With r²SCAN, we obtain for TiSn₂O₄ (space group P4₂/mbc, No. 135) a self-trapped electron level depth of 0.98 eV and an energy gain on self-trapping of an excess electron of 0.31 eV. Calculations on Zn(NH₃)CO₃ (space group Pna2₁, No. 33) with r2SCAN+rVV10 yield a self-trapped electron level depth of 2.70 eV and an energy gain on self-trapping of an excess electron of 0.23 eV.